Computed values

[PBE] GdZnIn (P63mc): total magnetic moment per formula unit = 0.00 μB